{"compound": "tetragonal FeCa4O5", "space_group": "No. 87", "method": "PET-OMat-S (machine-learned potential)", "volume of the unit cell (20 atoms) [Å³]": 268.6}
{"compound": "orthorhombic Zr2MgO5", "space_group": "No. 63", "method": "r2SCAN", "volume of the unit cell [Å³]": 431.4, "number of atoms in the cell": 32}
{"compound": "tetragonal HBr", "space_group": "No. 107", "method": "rev-vdW-DF2", "volume of the unit cell [Å³]": 96.29, "number of formula units Z": 2}
{"compound": "orthorhombic CuAgLi5", "space_group": "No. 44", "method": "r²SCAN+D3(BJ)", "volume of the unit cell [Å³]": 210.3, "number of formula units Z": 2}
{"compound": "β-HgCu2I4", "space_group": "No. 121", "method": "PBEsol", "volume of the unit cell [Å³]": 443.9, "number of formula units Z": 2}
{"compound": "In4GeSb2Se", "space_group": "Fmm2", "method": "r2SCAN", "volume of the unit cell (Z = 4) [Å³]": 1039}
{"compound": "monoclinic Cu5Ni2", "space_group": "No. 12", "method": "PBE", "volume of the unit cell (14 atoms) [Å³]": 163.1}
{"compound": "orthorhombic ZnTi4Si2B4", "space_group": "No. 65", "method": "r2SCAN", "volume of the unit cell (Z = 2) [Å³]": 249.5}
{"compound": "tetragonal Ni4TbLaSb4", "space_group": "No. 99", "method": "r2SCAN", "volume of the unit cell [Å³]": 197.3, "number of atoms in the cell": 10}
{"compound": "Ga3AlN4", "space_group": "P3m1", "method": "SevenNet-0+D3(BJ) (machine-learned potential)", "volume of the unit cell [Å³]": 89.79, "number of atoms in the cell": 8}
{"compound": "orthorhombic In2La", "space_group": "No. 74", "method": "MACE-MPA-0 (machine-learned potential)", "volume of the unit cell (Z = 4) [Å³]": 343.4}
{"compound": "monoclinic Br2ICl", "space_group": "No. 12", "method": "HSE06+D3(BJ)", "remark": "doubtful: it relaxed to a cell whose proportions differ from the given one's by over 8%", "volume of the unit cell (16 atoms) [Å³]": 513.8, "volume per atom [Å³]": 32.11}